Formula & Space group & Case & Theory & Remark & Result \\
\hline
Ga$_7$S$_{10}$ & R32, #155 & holes & r²SCAN with spin–orbit coupling & The holes are so heavy that they may hop rather than move in bands, which the calculation assumes & Seebeck coefficient at 600 K (doping 1e+18 per cm³) 767 μV/K; Seebeck coefficient at 600 K (doping 1e+19 per cm³) 568 μV/K; Seebeck coefficient at 600 K (doping 1e+20 per cm³) 370 μV/K; Seebeck coefficient at 600 K (doping 1e+21 per cm³) 174 μV/K \\
Mn$_2$SrSb$_2$ & P$\bar{3}$m1, #164 & (20$\bar{2}$1) face, outermost layer half a layer of Sr, subsurface Mn, from the bulk band edges & HSE06 & - & surface electron affinity 2.7 eV \\
Sn$_3$Au$_3$K & Pmmn, #59 & - & r2SCAN & - & formation energy -0.3 eV/atom \\
KNa2YSi6O15 & Imma & interstitial H, in the growth that favours it most & r²SCAN with HSE06 band edges & - & formation energy with Fermi level in mid gap 1.27 eV \\
Ga$_{12}$TiSc$_3$ & P4/mmm, #123 & - & r2SCAN & - & volume 16 Å³/atom \\
AuLaBa$_2$O$_6$ & Fm$\bar{3}$m, #225 & holes & r²SCAN with spin–orbit coupling & - & Seebeck coefficient at 600 K (doping 1e+18 per cm³) 788 μV/K; Seebeck coefficient at 600 K (doping 1e+19 per cm³) 590 μV/K; Seebeck coefficient at 600 K (doping 1e+20 per cm³) 392 μV/K; Seebeck coefficient at 600 K (doping 1e+21 per cm³) 197 μV/K \\
ZrY$_4$As$_5$ & I4/m, #87 & - & r2SCAN & - & formation energy -1.7 eV/atom \\
Au$_7$Pd$_3$ & C2/m, #12 & - & r2SCAN & - & unscreened plasma energy of free electrons 6.41 eV; least unscreened plasma energy over polarisations 6.07 eV; lowest plasmon 23.35 eV; plasmonic quality −ε1/ε2 at 633 nm 0.47; sunlight absorbed by an opaque piece 34 %; daylight through a 10 nm film 30 % \\
half-Heusler RhMnSb & - & - & r2SCAN & - & colour CIELAB (L*) 68; colour CIELAB (a*) 0.00; colour CIELAB (b*) -8; colour CIELAB (C*) 8 \\
C7H3OClF2 & P-1 & - & r²SCAN+rVV10 & - & field gradient Vzz (O) -14.5 ×10²¹ V/m²; field gradient's asymmetry (O) 0.25; quadrupole coupling size (O) 9.00 MHz; highest NQR line (O) 2.67 MHz; field gradient Vzz (Cl) 30.2 ×10²¹ V/m²; field gradient's asymmetry (Cl) 0.32 \\
B-tantalum pentoxide & - & point defect Pt$_{Ta}$ & r²SCAN with HSE06 band edges & - & transition level above valence band (-2/-3) 3.99 eV; transition level below conduction band (-2/-3) 0.71 eV \\
CrSiTeO7 & P1 & - & r²SCAN+rVV10 & - & formation energy -1.9 eV/atom \\
BaMgAu4Sn2 & R-3m & - & r2SCAN & - & plasma frequency 4.20 eV; rms Fermi velocity 7.16 ×10⁵ m/s; resistivity times mean free path 21.2 ×10⁻¹⁶ Ω m²; lowest plasma frequency 2.58 eV; highest plasma frequency 4.81 eV; resistivity times mean free path along best axis 17.0 ×10⁻¹⁶ Ω m² \\
Fe$_3$NbTa$_2$ & P4/mmm, #123 & - & r2SCAN & - & shear modulus 75.5 GPa; Young's modulus 201 GPa; Poisson ratio 0.33; density 11.9 g/cm³; hydrostatic bulk modulus 198 GPa; universal anisotropy index 0.04 \\
C$_2$H$_6$N$_{10}$ & P$\bar{1}$, #2 & - & r²SCAN with spin–orbit coupling & - & valence spin splitting 0.00 meV; valence spin splitting coefficient α 0.00 eV Å; conduction spin splitting 0.00 meV; conduction spin splitting coefficient α 0.00 eV Å \\
CrPaSi2O8 & I-4m2 & - & r²SCAN+U & - & energy above hull 205 meV/atom; density 5.71 g/cm³; formation energy with spin-orbit coupling -3.016 eV/atom \\
LiTaO$_3$(11$\bar{2}$0) on top of rhombohedral LaAlO$_3$(11$\bar{2}$0) & - & - & r²SCAN+rVV10 & - & work of separation 3.18 J/m²; shortest distance across 1.91 Å; interface dipole 0.14 eV \\
ordered In$_{0.5}$Ga$_{0.5}$Se & P4$_2$/m, #84 & - & PET-OMat-S (machine-learned potential) & without LO-TO splitting & highest zone-center phonon 276 cm-1 \\
Hg$_4$Na$_4$K$_3$ & Immm, #71 & - & r2SCAN & - & field gradient Vzz (Na) 0.09 ×10²¹ V/m²; field gradient's asymmetry (Na) 0.94; quadrupole coupling size (Na) 0.219 MHz; highest NQR line (Na) 0.125 MHz \\
AgNi$_9$Nb$_2$ & P4/mmm, #123 & - & r2SCAN & - & field gradient Vzz (Nb) 0.57 ×10²¹ V/m²; field gradient's asymmetry (Nb) 0.00; quadrupole coupling size (Nb) 4.40 MHz; highest NQR line (Nb) 0.733 MHz \\
MgCaRb$_2$Sb$_2$ & P$\bar{4}$m2, #115 & +1% axial strain in the [001] direction & HSE06 & - & computed band gap 1.7 eV \\
rhombohedral tricalcium silicate & R3m, #160 & point defect N$_{O}$, Wyckoff 9b, (x, y, z) = (0.12, 0.88, 0.46) & HSE06 & The perfect crystal gains by a distortion that a defect or a carrier set off in another calculation, so it is probably unstable at 0 K, and these numbers are for the undistorted form & transition level above valence band (+2/+1) 1.01 eV; transition level below conduction band (+2/+1) 3.81 eV; transition level above valence band (+1/0) 1.47 eV; transition level below conduction band (+1/0) 3.35 eV; transition level above valence band (0/-1) 1.65 eV; transition level below conduction band (0/-1) 3.17 eV \\
theta-alumina & - & F$_{O}$–H$_{i}$ pair & PBE0 & - & transition level above valence band (+2/0) 4.03 eV; transition level above valence band (0/-2) 6.93 eV \\
Cd$_2$RaSb$_2$ & Pnma, #62 & temperature: 600, bands: hse06, carriers: electrons, doping: 19 & phonons at Γ and the response to a field (r²SCAN+rVV10) & - & static permittivity, as AMSET was given it 24.7; polar phonon's effective energy 13 meV \\